First-principles data

monoclinic ZrAu3Zn6 (No. 11) by DFT-r2SCAN -> electronic density of states N(EF) with SO coupling 0.32 per eV per atom
rhombohedral TiWC2 (No. 160), (01-12) surface plane by DFT-r2SCAN -> surface energy γ 2.93 J m-2
NbFeAl (Amm2) by DFT-r2SCAN -> cell volume per atom 14.5 Å³/atom
rhombohedral GdNi3 (No. 166) by DFT-r2SCAN -> maximum atomic magnetic moment μ_max 7.14 μ_B, saturation magnetization 1.34 T, absolute value of the spin polarization at EF 37 % [expt.: saturation moment per atom = 1.64 μB]
orthorhombic K2Mn3F8 (No. 65) by r2SCAN+U -> modulus of rigidity 23 GPa, Young's modulus E 62 GPa
tetragonal NbPd12In3 (No. 123) by DFT-r2SCAN -> plasma frequency ωp 3.33 eV, rms band velocity at the Fermi level 4.48 ×10⁵ m/s, product of resistivity and mean free path 22.5 ×10⁻¹⁶ Ω m², minimum plasma frequency 2.02 eV, largest intraband plasma frequency 3.82 eV, best-axis ρλ 17.7 ×10⁻¹⁶ Ω m²
Ti4AuSiN2 (P-6m2) by DFT-r2SCAN -> bulk elastic modulus 192 GPa
langasite-type La3Ga5SnO14, aluminum atom occupying a tin lattice site by r2SCAN with HSE06 band edges (remark: further charges may be stable; By its imaginary polar vibration the perfect crystal would distort at 0 K, and these numbers are for the undistorted form) -> zero-phonon line (ZPL) for electron capture at q = 0 3.69 eV, Franck–Condon shift for electron capture at charge 0 1.29 eV, average phonon energy for electron capture in charge state 0 53 meV, lower-bound estimate of the Huang–Rhys parameter S for electron trapping in charge state 0 24.4, classical CC-diagram barrier to nonradiative electron trapping by a defect of charge 0 1.12 eV, emission maximum assuming radiative electron capture by a center of charge 0 2.40 eV
kagome-staircase manganese(II) orthovanadate by PBEsol+DMFT at 600 K -> proportion of states on the magnetic ions at the poorer edge of the DMFT band gap, defined as 0 if the gap is absent or set by a broad band 1 %
monoclinic Na3NpPu2Te6 (No. 12) by r2SCAN+rVV10 -> energy above the convex hull 0.0 meV per atom, cohesive energy (E_coh) 3.92 eV/atom, ρ_calc 6.64 g/cm^3
orthorhombic Cs6Cd6Te11 (No. 26) by DFT-HSE06 -> calculated band-gap energy 1.32 eV
tetragonal Na2HgSiS4 (No. 121), on the lattice of Na2HgSiSe4 by MACE-MPA-0 (machine-learned potential) -> lowest optical phonon frequency at Γ (imaginary shown as negative) 26.99 cm⁻¹